[r²SCAN] YTiGe3 (yttrium titanium germanide) in #194: bulk modulus B_0 = 101 GPa
[r²SCAN] Mg(SH)I in #186: bulk modulus B_0 = 19 GPa
[GGA-PBEsol] W3Mo5 in P4mm: bulk modulus B_0 = 297 GPa
[MACE-MPA-0 (machine-learned potential)] RuNi3Cu3 in I4mm: bulk modulus B_0 = 179 GPa
[r²SCAN] Sc-Ni-Pt-Ag compound Sc4NiPt2Ag in #166: bulk modulus B_0 = 126 GPa
[r²SCAN] LiO3 (lithium oxide) in #44: bulk modulus B_0 = 44 GPa
[GGA-PBEsol] AgAl7 in Cmmm: bulk modulus B_0 = 87 GPa
[r2SCAN+U+rVV10] NiSiO3 in #189, nonmagnetic calculation: bulk modulus B_0 = 49 GPa
[HSE] CaTaNbRu3 in I4/mmm: bulk modulus B_0 = 153 GPa
[r²SCAN] Ba3Zr2S7 in I4/mmm: bulk modulus B_0 = 65 GPa
[r2SCAN+rVV10] BiInSe in Pnma: bulk modulus B_0 = 29 GPa
[r2SCAN+rVV10] ordered Pd2Sn0.5Si0.5 in #62: bulk modulus B_0 = 167 GPa
[GGA-PBEsol] KC2N2Br in #12: bulk modulus B_0 = 10 GPa
[GGA-PBEsol] Mg2Pd2TeSeO12 in #5: bulk modulus B_0 = 126 GPa
[r²SCAN] LaAgOTe in P4/mmm: bulk modulus B_0 = 68 GPa
[GGA-PBEsol] V-Pt compound V5Pt in #65: bulk modulus B_0 = 224 GPa
[r²SCAN] CdGa4Sb4Se in #8: bulk modulus B_0 = 52 GPa
[r²SCAN] Cu2NiSn3S8 in R-3m: bulk modulus B_0 = 82 GPa
[r²SCAN] Zr2AlN MAX phase: bulk modulus B_0 = 151 GPa
[r²SCAN] ramsdellite MnO2: bulk modulus B_0 = 154 GPa [measured: MnO2 (pyrolusite, P42/mnm): bulk modulus 260 GPa (isothermal)]
[r²SCAN] Mn2ZnN (manganese zinc nitride) in #63: bulk modulus B_0 = 104 GPa
[r2SCAN+D4] NiAs-type ScTe: bulk modulus B_0 = 69 GPa
[r2SCAN+rVV10] MgGa2S4 (magnesium gallium sulfide) in #166: bulk modulus B_0 = 43 GPa
[r²SCAN] 4H-Ag: bulk modulus B_0 = 103 GPa [measured: Ag (Fm-3m): bulk modulus 105 GPa]
[r²SCAN] Cu-Pt-Ga compound Cu2PtGa in #123: bulk modulus B_0 = 179 GPa
[r²SCAN] Ba-Ca-Cd compound BaCa2Cd in #63: bulk modulus B_0 = 18 GPa
[r²SCAN] ScTi2Ir9 in P4/mmm: bulk modulus B_0 = 298 GPa
[r2SCAN+rVV10] K2MgCl4 (potassium magnesium chloride) in #139: bulk modulus B_0 = 27 GPa
[r²SCAN] Mg2SnSiN4 in #121: bulk modulus B_0 = 164 GPa
[MACE-MPA-0 (machine-learned potential)] Mo-Pt-Ag compound Mo2Pt3Ag3 in #38: bulk modulus B_0 = 136 GPa
[r²SCAN] La-Ag-Al compound La4AgAl in #123: bulk modulus B_0 = 36 GPa
[r2SCAN+U+rVV10] Sn2VF6 (tin vanadium fluoride) in #12: bulk modulus B_0 = 34 GPa